Compound & Symmetry & Functional & Lowest optical phonon at the zone centre (negative if imaginary) [cm⁻¹] \\
\hline
Be$_{3}$Hg$_{5}$S$_{6}$Se$_{2}$ & P3m1, no. 156 & MACE-MPA-0 (machine-learned potential) & 14.75 \\